Compound & Symmetry & Case & Theory & Remark & Luminescence band width at 300 K for capture of a hole by the defect with charge 0 [eV] \\
\hline
GaAl3O6 & R-3 & F on O's site, site 18f at 0.0 0.31 0.13 & r²SCAN with HSE06 band edges & further charges may be stable & 0.90 \\
CaZr2F10 & C2/c & F vacancy (V_{F}), 4e site (0, 0.32, 0.25) & r²SCAN with HSE06 band edges & - & 0.79 \\